Calculated properties

We ran r²SCAN+rVV10 on 3R-CaGe₂(202̄5) and found that its work function is 3.80 eV. When triclinic C₁₅H₉Br₃N₂O₄S in P1̄, no. 2 is calculated with r²SCAN+rVV10, the field gradient Vzz (S) is 3.79 ×10²¹ V/m², the field gradient's asymmetry (S) is 0.10, the quadrupole coupling size (S) is 6.35 MHz and the highest NQR line (S) is 3.18 MHz. When Yb5Pt3 in P63/mcm is calculated with DFT (r2SCAN), the plasma frequency is 1.68 eV, the rms Fermi velocity is 1.83 ×10⁵ m/s, the resistivity times mean free path is 36.6 ×10⁻¹⁶ Ω m², the lowest plasma frequency is 1.42 eV, the highest plasma frequency is 2.10 eV and the resistivity times mean free path along best axis is 23.7 ×10⁻¹⁶ Ω m². When orthorhombic VHf₃Si₂ in Cmmm, no. 65 is calculated with DFT (r2SCAN), the density is 10.36 g/cm³, the mean distance to the nearest neighbour is 2.766 Å and the mean distance from V to its 12 nearest neighbours is 2.874 Å. We ran DFT (r2SCAN) on tetragonal NiPt₂Ti in P4/mmm, no. 123 (on the lattice of ZrPt2Ni) and found that its lowest optical phonon at the zone centre (negative if imaginary) is 57.88 cm⁻¹. When Te on Br's site in CsNb4Br11 in Pmma (site 4j at 0.09 0.5 0.22) is calculated with r²SCAN+rVV10 with HSE06 band edges, the transition level above valence band (+1/0) is 0.07 eV, the transition level below conduction band (+1/0) is 1.02 eV, the transition level above valence band (0/-1) is 0.92 eV and the transition level below conduction band (0/-1) is 0.18 eV. When hexagonal ZnMn₄SiC₂ in P6̄m2, no. 187 is calculated with DFT (r2SCAN), the elastic constant (C11) is 291 GPa, the elastic constant (C12) is 109 GPa, the elastic constant (C13) is 101 GPa, the elastic constant (C33) is 314 GPa and the elastic constant (C44) is 75.2 GPa. When tetragonal Rh₂TiMg in P4/mmm, no. 123 is calculated with DFT (r2SCAN), the plasma frequency is 2.79 eV, the rms Fermi velocity is 4.48 ×10⁵ m/s, the resistivity times mean free path is 32.4 ×10⁻¹⁶ Ω m², the lowest plasma frequency is 2.16 eV, the highest plasma frequency is 3.06 eV and the resistivity times mean free path along best axis is 27.1 ×10⁻¹⁶ Ω m².